First-principles data

According to HSE, Rh4As4SO3 [Cm] has a conventional cell volume (Z = 2) of 345.6 Å³ and a volume per atom of 14.40 Å³. At the PET-OMat-S (machine-learned potential) level, TiMoSi₂C₄ [P3m1, No. 156] shows a conventional cell volume (Z = 1) of 94.59 Å³. At the r²SCAN level, Zr₂CuP [Amm2, No. 38] shows a conventional cell volume (Z = 2) of 136.7 Å³. According to GGA-PBEsol, Ta₃NbRu₅Co [Cm, No. 8] has a conventional cell volume (20 atoms) of 295.6 Å³ and a volume per atom of 14.78 Å³. At the TM level, TaAu₆Sb [P4/mmm, No. 123] shows a conventional cell volume (Z = 1) of 145.0 Å³. According to GGA-PBEsol, Ti₃Mn₄Cr [Im3̄m, No. 229] has a conventional cell volume of 194.0 Å³, a number of atoms in the cell of 16 and a volume per atom of 12.12 Å³. At the r²SCAN level, CsKSe [F4̄3m, No. 216] shows a conventional cell volume (Z = 4) of 537.8 Å³. At the GGA-PBEsol level, CuGaGe [F4̄3m, No. 216] shows a conventional cell volume (12 atoms) of 193.9 Å³ and a volume per atom of 16.15 Å³. According to r2SCAN+rVV10, C10H8O6Pb [C2/c] has a conventional cell volume (100 atoms) of 957.0 Å³ and a volume per atom of 9.570 Å³. At the r2SCAN+U level, MnFe₂O₅ [C2/c, No. 15] shows a conventional cell volume (Z = 4) of 321.9 Å³ and a volume per atom of 10.06 Å³. At the r²SCAN level, GaAl₂CrVSiO₁₂ [P1̄, No. 2] shows a conventional cell volume of 415.4 Å³ and a number of atoms in the cell of 36. At the TPSS level, BaSb₂ [P6/mmm, No. 191] shows a conventional cell volume (3 atoms) of 108.2 Å³. According to r²SCAN, CuZn2GaS4 [I-42m] has a conventional cell volume (16 atoms) of 305.4 Å³. According to HSE12+SOC, TiMoCAs [P6₃mc, No. 186] has a conventional cell volume of 102.7 Å³ and a number of formula units Z of 2. According to r²SCAN, MgSc₂O₄ [Pnma, No. 62] has a conventional cell volume of 306.3 Å³, a number of formula units Z of 4 and a volume per atom of 10.94 Å³. According to GGA-PBEsol, Zr₃Ti₃NiAl₂ [Amm2, No. 38] has a conventional cell volume of 319.6 Å³ and a number of atoms in the cell of 18. At the r2SCAN+rVV10 level, PuIBrF [R3m, No. 160] shows a conventional cell volume (hexagonal axes, Z = 3) of 331.7 Å³. At the r²SCAN level, Ti₂W₁₁Al₅ [P2/m, No. 10] shows a conventional cell volume of 283.9 Å³, a number of formula units Z of 1 and a volume per atom of 15.77 Å³. At the r²SCAN level, Hg₃Mg₃ZnSe₇ [R3, No. 146] shows a conventional cell volume (hexagonal axes, 42 atoms) of 1135 Å³ and a volume per atom of 27.03 Å³. At the MACE-MPA-0 (machine-learned potential) level, NiAu2Si [I4/mmm] shows a conventional cell volume of 119.7 Å³ and a number of formula units Z of 2. According to r2SCAN+D3(BJ), cubic NO₂ (remark: doubtful) has a conventional cell volume (36 atoms) of 455.8 Å³. At the GGA-PBEsol level, TiSn [I4/mmm, No. 139] shows a conventional cell volume of 168.7 Å³, a number of formula units Z of 4 and a volume per atom of 21.08 Å³. According to SevenNet-0 (machine-learned potential), LiCoAs [P4/nmm, No. 129] has a conventional cell volume of 86.43 Å³ and a number of atoms in the cell of 6. According to r²SCAN, Mg3Hg2STe4 [R3m] has a conventional cell volume (hexagonal axes, 30 atoms) of 965.7 Å³.